Computed values

According to r2SCAN+rVV10, GaSe2 (space group No. 1) (at 600 K) has a frequency below which phonons contribute 50% of κ_L in 100 nm grains of 46 cm-1 and a frequency below which phonons contribute 90% of κ_L in 100 nm grains of 97 cm-1.